Calculated properties

Within r2SCAN, cubic IrRhMgSi (space group #216) is found to have a reflectance trough wavelength of 500 nm and a reflectance at the dip minimum of 45 %.

Within r2SCAN+U, monoclinic FeCO3 (space group #15) (at 600 K) is found to have an intragranular κ_lat along the a axis (grain size 100 nm) of 3.8 W/(m·K), a κL ∥ b (within one 100 nm grain) of 3.4 W/(m·K) and a κL ∥ c (within one 100 nm grain) of 3.4 W/(m·K).

rhombohedral Al3AgMg2 (space group #166) was studied in r2SCAN, where its N_4d(EF) of Ag in states/(eV·Ag atom) equals 0.068 and its N_3p(EF) of Al in states/(eV·Al atom) equals 0.35.

Within HSE06, half-Heusler BiRhZr is found to have a computed lowest direct bandgap of 1.72 eV.